## indium monotelluride (InTe) (R$\bar{3}$m), electrons as charge carriers
HSE06 + SOC results
Seebeck coefficient at 600 K (doping 1e+18 per cm³): -523 μV/K
Seebeck coefficient at 600 K (doping 1e+19 per cm³): -326 μV/K
Seebeck coefficient at 600 K (doping 1e+20 per cm³): -146 μV/K
Seebeck coefficient at 600 K (doping 1e+21 per cm³): -41 μV/K

## BeZnGe$_{2}$As$_{4}$ (I$\bar{4}$), electrons as charge carriers
HSE06 + SOC results
Seebeck coefficient at 600 K (doping 1e+18 per cm³): -508 μV/K
Seebeck coefficient at 600 K (doping 1e+19 per cm³): -318 μV/K
Seebeck coefficient at 600 K (doping 1e+20 per cm³): -174 μV/K
Seebeck coefficient at 600 K (doping 1e+21 per cm³): -94 μV/K

## AsSe2 (C2/m), electrons
HSE06 + SOC results
Seebeck coefficient at 600 K (doping 1e+18 per cm³): -611 μV/K
Seebeck coefficient at 600 K (doping 1e+19 per cm³): -414 μV/K
Seebeck coefficient at 600 K (doping 1e+20 per cm³): -223 μV/K
Seebeck coefficient at 600 K (doping 1e+21 per cm³): -72 μV/K

## strontium lithium nitridoaluminate (LiSrAl$_{3}$N$_{4}$) (P$\bar{1}$), mobile holes (h⁺)
HSE06 + SOC results
Seebeck coefficient at 600 K (doping 1e+18 per cm³): 653 μV/K
Seebeck coefficient at 600 K (doping 1e+19 per cm³): 455 μV/K
Seebeck coefficient at 600 K (doping 1e+20 per cm³): 260 μV/K
Seebeck coefficient at 600 K (doping 1e+21 per cm³): 87 μV/K

## SnGeS$_{3}$ (P2$_{1}$/c), electrons as charge carriers
r²SCAN + SOC results
Seebeck coefficient at 600 K (doping 1e+18 per cm³): -678 μV/K
Seebeck coefficient at 600 K (doping 1e+19 per cm³): -480 μV/K
Seebeck coefficient at 600 K (doping 1e+20 per cm³): -289 μV/K
Seebeck coefficient at 600 K (doping 1e+21 per cm³): -121 μV/K

## Cu$_{2}$ZnSiSeS$_{3}$ (Cm), mobile holes (h⁺)
r²SCAN + SOC results
Seebeck coefficient at 600 K (doping 1e+18 per cm³): 709 μV/K
Seebeck coefficient at 600 K (doping 1e+19 per cm³): 512 μV/K
Seebeck coefficient at 600 K (doping 1e+20 per cm³): 320 μV/K
Seebeck coefficient at 600 K (doping 1e+21 per cm³): 160 μV/K

## elpasolite Rb$_{2}$KHoF$_{6}$ (Fm$\bar{3}$m), electrons as charge carriers
r²SCAN + SOC results
Seebeck coefficient at 600 K (doping 1e+18 per cm³): -502 μV/K
Seebeck coefficient at 600 K (doping 1e+19 per cm³): -306 μV/K
Seebeck coefficient at 600 K (doping 1e+20 per cm³): -130 μV/K

## Sc3OsC4 (C2/m), holes
HSE06 + SOC results
Seebeck coefficient at 600 K (doping 1e+18 per cm³): 24 μV/K
Seebeck coefficient at 600 K (doping 1e+19 per cm³): 24 μV/K
Seebeck coefficient at 600 K (doping 1e+20 per cm³): 25 μV/K
Seebeck coefficient at 600 K (doping 1e+21 per cm³): 26 μV/K